Simulation summary

formula & symmetry & method & result \\
\hline
cadmium oxide & P42/mnm, No. 136 & DFT-LDA & unit cell volume (Z = 4) 131.3 Å³; volume per atom 16.42 Å³ \\
IrRh & P-6m2 & DFT (PBEsol) & volume of the conventional unit cell (Z = 1) 27.65 Å³ \\
Li2PdAu & Fm-3m & DFT (r2SCAN) & unit cell volume (Z = 4) 217.9 Å³ \\
YScTa & I4mm, No. 107 & MS-PBEl & cell volume V (6 atoms) 145.9 Å³ \\
CaRu2C2 & I4/mmm, No. 139 & DFT (r2SCAN) & cell volume 142.5 Å³; number of atoms in the cell 10; volume per atom 14.25 Å³ \\
TiGe & P213, No. 198 & DFT (r2SCAN) & volume of the unit cell 130.2 Å³; number of atoms in the cell 8 \\
Tl2NiHfO6 & R3, No. 146 & r2SCAN+U & conventional cell volume (hexagonal axes) 375.9 Å³; number of atoms in the cell 30 \\
RbCs2K2F5 & C2/m, No. 12 & r2SCAN0 & unit cell volume (20 atoms) 450.1 Å³ \\
NiVTe2 & Pmna, No. 53 & r2SCAN+rVV10 & volume of the unit cell (16 atoms) 350.2 Å³; volume per atom 21.89 Å³ \\
P2Se & C2/m, No. 12 & r2SCAN+D3(BJ) & unit cell volume 284.2 Å³; number of atoms in the cell 12 \\
β-LiAl & Fd-3m & DFT (r2SCAN) & volume of the unit cell (Z = 8) 255.2 Å³; volume per atom 15.95 Å³ \\
monoclinic CuF2 & P21/c & rev-vdW-DF2 & conventional cell volume (6 atoms) 71.10 Å³ \\